Simulation summary

Sc5In (Cm) | r²SCAN | theoretical VBM–CBM gap: 0.00 eV
Zn2CuTi (No. 123) | r²SCAN | bulk modulus: 124 GPa